tetragonal carbon dioxide (CO2) in I-42d by MACE-MPA-0 (machine-learned potential) -> cell volume V (12 atoms) 96.48 Å³, volume per atom 8.040 Å³
hexagonal Al3InN4 in P63mc by GGA-PBEsol -> cell volume V 185.2 Å³, number of formula units Z 2
SbInO3 in R3c by MACE-MPA-0 (machine-learned potential) -> cell volume V (hexagonal axes, Z = 6) 480.7 Å³, volume per atom 16.02 Å³
hexagonal krypton (Kr) in P63/mmc by r2SCAN+D3(BJ) -> cell volume V (2 atoms) 92.67 Å³
tetragonal TaSi in I41md by GGA-PBEsol -> cell volume V (Z = 4) 133.2 Å³, volume per atom 16.65 Å³
C18H16CoN14O2 in P-1 by r2SCAN+rVV10 -> cell volume V (51 atoms) 493.2 Å³, volume per atom 9.670 Å³
cubic ZrRhP in F-43m by PET-MAD-S 1.6 (machine-learned potential) -> cell volume V (12 atoms) 216.3 Å³
monoclinic La4Y2C3Se3 in C2/m by GGA-PBEsol -> cell volume V 538.1 Å³, number of atoms in the cell 24
rhombohedral Pd2Zn3 in R-3m by r²SCAN -> cell volume V (hexagonal axes) 210.6 Å³, number of formula units Z 3
TiV2CN2 in P-6m2 by r²SCAN (remark: doubtful) -> cell volume V (Z = 1) 54.93 Å³
Ba3HfTi2O9 in Cm by MACE-MPA-0 (machine-learned potential) -> cell volume V 415.6 Å³, number of formula units Z 2, volume per atom 13.85 Å³
trigonal Ir2H in P-31m by r²SCAN -> cell volume V 93.60 Å³, number of atoms in the cell 9